r²SCAN predicts that LuBa₂PO₆ in Fm3̄m has a unit cell volume of 505.3 Å³ and a number of atoms in the cell of 40.